DFT results

- Mg4Rh2In3 (space group C2/m): r²SCAN hyperbolic bandwidth 0.00 eV, average interband contribution to Im(ε) in the 800–2500 nm range 32
- Fe₃OF₇ (space group #9): r2SCAN+U maximum spin moment within an atomic sphere 4.02 μ_B, splitting between spin-up and spin-down bands averaged over the top 1 eV of filled states 0.024 eV, average spin splitting in the lowest 1 eV of unoccupied states 0.008 eV
- CaCuZn3 (space group Cmcm): r²SCAN volume-specific absorption cross-section σ_abs/V of a small sphere in H₂O (400–700 nm) 24 μm²/μm³, volume-specific absorption cross-section σ_abs/V of a small sphere in H₂O (700–1350 nm) 2.2 μm²/μm³
- Sn₂Ga₃Ni₄(001) (space group #139), slab: large: RPBE RPBE ΔE_ads(*H) 0.77 eV
- Ga₄Fe(100) (space group #229): r²SCAN vacuum work function 3.57 eV
- Y4MnS7 (space group Cm): r²SCAN electron m* (∥ b) 0.35 m₀, electron effective mass at 4° from the a axis 0.70 m₀, electron mass 4° off the ab-plane normal 2.5 m₀
- Rb₃BAs₂ (space group #15): HSE06 theoretical bandgap energy 2.12 eV
- ordered In₀.₂Ga₀.₈P (space group #160): GGA-PBEsol lowest ω_opt(Γ) (< 0 if imaginary) 47.02 cm^-1